Calculated properties

When strontium pyroborate (P2_1/c) is calculated with r2SCAN, the bulk over shear modulus is 2.44, the longitudinal sound speed is 5.66 km/s, the transverse sound speed is 2.92 km/s, the mean sound speed is 3.27 km/s, the Debye temperature is 407 K and the minimum lattice thermal conductivity is 1.1 W/(m K). When GeB3 (Imma) is calculated with r2SCAN, the bulk over shear modulus is 1.15, the longitudinal sound speed is 8.95 km/s, the transverse sound speed is 5.68 km/s, the mean sound speed is 6.25 km/s, the Debye temperature is 846 K and the minimum lattice thermal conductivity is 2.3 W/(m K).